DFT results

Calculations on ordered BaAgI0.5Br2.5 [Cm] with r2SCAN yield an average I nearest-neighbor distance of 2.875 Å and an average Br nearest-neighbor distance of 2.711 Å.